{"formula": "CNNb₂", "sg": "Pmma, No. 51", "xc": "rev-vdW-DF2", "unit-cell volume (Z = 2) [Å³]": 88.42}
{"formula": "InB2NSb2", "sg": "P3m1", "xc": "DFT-r2SCAN", "unit cell volume [Å³]": 105.8, "number of atoms in the cell": 6, "volume per atom [Å³]": 17.64}
{"formula": "CoPb₂Se₂Te", "sg": "P3m1, No. 156", "xc": "vdW-DF-cx", "conventional cell volume (6 atoms) [Å³]": 146.8}
{"formula": "Ni₅Si", "sg": "Pmmn, No. 59", "xc": "DFT-PBEsol", "volume of the conventional unit cell (12 atoms) [Å³]": 124.2, "volume per atom [Å³]": 10.35}
{"formula": "Ge₃MoN₃", "sg": "P3̄m1, No. 164", "xc": "DFT-r2SCAN", "cell volume (70 atoms) [Å³]": 930.3}
{"formula": "GaNb₂O₈Sc", "sg": "P2, No. 3", "xc": "DFT-r2SCAN", "volume of the unit cell [Å³]": 133.6, "number of atoms in the cell": 12}
{"formula": "Zr3Ti3Pb2", "sg": "P-6m2", "xc": "DFT-PBEsol", "cell volume [Å³]": 160.4, "number of formula units Z": 1}
{"formula": "SSeZn₂", "sg": "R3m, No. 160", "xc": "PET-OMat-S (machine-learned potential)", "unit cell volume (hexagonal axes) [Å³]": 262.6, "number of formula units Z": 3}
{"formula": "hcp elemental potassium", "sg": "P6₃/mmc, No. 194", "xc": "DFT-PBE", "unit cell volume (2 atoms) [Å³]": 146.9}
{"formula": "Ac₄IrNi₃", "sg": "Pmm2, No. 25", "xc": "DFT-r2SCAN", "volume of the conventional unit cell [Å³]": 205.2, "number of formula units Z": 1, "volume per atom [Å³]": 25.65}
{"formula": "alpha-quartz silicon(IV) oxide", "xc": "PBE+D4", "volume of the unit cell [Å³]": 113.8, "number of atoms in the cell": 9, "volume per atom [Å³]": 12.65}
{"formula": "Lu₂MgO₆Ti", "sg": "R3̄, No. 148", "xc": "PET-OMAD-S (machine-learned potential)", "unit cell volume (hexagonal axes, 30 atoms) [Å³]": 350.8}
{"formula": "Zr2Ru3PtSi2Ge", "sg": "Amm2", "xc": "BEEF-vdW", "unit-cell volume [Å³]": 283.3, "number of atoms in the cell": 18, "volume per atom [Å³]": 15.74}
{"formula": "hcp scandium", "xc": "DFT-HSE06", "cell volume V (2 atoms) [Å³]": 50.45, "volume per atom [Å³]": 25.23}
{"formula": "dicobalt diphosphate", "sg": "C2/m, No. 12", "xc": "CHGNet 0.3.0 (machine-learned potential)", "volume of the conventional unit cell [Å³]": 244.2, "number of atoms in the cell": 22, "volume per atom [Å³]": 11.10}
{"formula": "CuBS2", "sg": "I-42d", "xc": "DFT-r2SCAN", "cell volume [Å³]": 225.0, "number of formula units Z": 4}